DFT results

compound, space group, functional, mean altermagnetic splitting in HSE06 [eV]
CrSbO4, I41md, HSE06, 0.082